Computed values

r2SCAN+rVV10 predicts that RbKSbF5 (Cmcm, orthorhombic) has a bulk modulus of 29 GPa. r2SCAN meta-GGA predicts that Ag2CuAsS4 (I-42m, tetragonal) has a bulk modulus of 65 GPa. r2SCAN+rVV10 gives PaSb2 (P4/nmm, tetragonal) a bulk modulus of 84 GPa. r2SCAN+U gives La2NiO4 (Cmce, orthorhombic) a bulk modulus of 141 GPa.